Calculated properties

Al₃As₃In₂NSb (Cm) by PBEsol → energy relative to the composition-weighted average of Al₅NAs₃Sb and In₅NAs₃Sb in their Cm forms 9.489 meV per atom